Simulation summary

crystal, symmetry, functional, result
MgZnAl₄O₈, "F4̄3m, no. 216", r2SCAN+D3(BJ)-ATM, cell volume 524.6 Å³; number of atoms in the cell 56
ZnPd₃, "I4/mmm, no. 139", PBEsol, cell volume 113.8 Å³; number of atoms in the cell 8
ZrSiO₄, "P2₁, no. 4", rigid-ion Morse (force field), cell volume (12 atoms) 122.7 Å³
Sc₂C, "P3̄m1, no. 164", rVV10, cell volume (3 atoms) 54.04 Å³
ordered ZnTe₀.₂₅Se₀.₇₅, "P4̄3m, no. 215", r2SCAN+rVV10, cell volume (8 atoms) 190.5 Å³
Sc₂ZrCl₄, "P2₁/m, no. 11", r2SCAN, cell volume 350.3 Å³; number of formula units Z 2
Ti4AlSiN2, P-6m2, r2SCAN+D3(BJ), cell volume 99.57 Å³; number of formula units Z 1; volume per atom 12.45 Å³
B₂S₂O₉, "C2, no. 5", HSE06+D3, cell volume (26 atoms) 281.4 Å³
YMo₂N₅, "C2, no. 5", r2SCAN, cell volume 521.9 Å³; number of atoms in the cell 32
WMoGe4, P4/mmm, HSE06, cell volume 89.34 Å³; number of atoms in the cell 6; volume per atom 14.89 Å³
Na₃Si₁₇, "Fd3̄m, no. 227", r2SCAN, cell volume 3181 Å³; number of atoms in the cell 160; volume per atom 19.88 Å³
Ba₂YLuO₅, "P1, no. 1", r2SCAN+D3(BJ)-ATM, cell volume (18 atoms) 324.6 Å³
KNaCs₂Se₂, "P4mm, no. 99", PBEsol, cell volume (6 atoms) 230.7 Å³
BaCuO2, Pnma, PBEsol, cell volume 251.2 Å³; number of atoms in the cell 16; volume per atom 15.70 Å³
Mg₂Pb₂As₃P, "R3m, no. 160", PET-MAD-S 1.6 (machine-learned potential), "cell volume (hexagonal axes, 24 atoms) 688.8 Å³; volume per atom 28.70 Å³"
Hf₆SnBAs, "P6̄, no. 174", r2SCAN, cell volume 169.9 Å³; number of formula units Z 1; volume per atom 18.88 Å³
Zr₃CN₂, "P3̄m1, no. 164", PET-OMat-S (machine-learned potential), cell volume (6 atoms) 74.81 Å³; volume per atom 12.47 Å³
TaNbMo2P4, Amm2, AM05, cell volume 235.7 Å³; number of formula units Z 2
Li₂TlFeF₆, "R3̄, no. 148", r2SCAN+U, cell volume (hexagonal axes) 803.4 Å³; number of formula units Z 6
In₆WO₁₂, "R3̄, no. 148", r2SCAN, "cell volume (hexagonal axes, Z = 3) 702.2 Å³"
α-SnO, P4/nmm, r2SCAN+D3, cell volume 68.96 Å³; number of formula units Z 2; volume per atom 17.24 Å³
Zn₁₂SnGe₅O₂₄, "P1, no. 1", r2SCANh, cell volume 562.8 Å³; number of atoms in the cell 42
SrCa₂SbN, "P4/mmm, no. 123", r2SCAN, cell volume (5 atoms) 122.7 Å³; volume per atom 24.54 Å³
Sc2Mn2Co15, R-3m, r2SCAN, cell volume (hexagonal axes) 705.1 Å³; number of atoms in the cell 57
BaRuZn₂Ge, "P4/mmm, no. 123", r2SCAN, cell volume (Z = 1) 113.6 Å³
BaFe₂S₄, "I4/m, no. 87", LDA, cell volume (Z = 2) 262.0 Å³
InGaS₂, "P6₃mc, no. 186", rev-vdW-DF2, cell volume 193.3 Å³; number of formula units Z 2; volume per atom 24.17 Å³
LiCaSbO₄, "P2/c, no. 13", r2SCAN, cell volume (14 atoms) 183.8 Å³
Cd4V2O7, Cmce, PBE+U, cell volume 680.2 Å³; number of formula units Z 4
TaAu₅, "P6̄2m, no. 189", EAM (force field), cell volume 105.0 Å³; number of atoms in the cell 6; volume per atom 17.50 Å³
Hg₂TlBr, "Cmcm, no. 63", r2SCAN+rVV10, cell volume 475.8 Å³; number of atoms in the cell 16
TiRh2Al3, Pm, r2SCAN, cell volume 87.40 Å³; number of atoms in the cell 6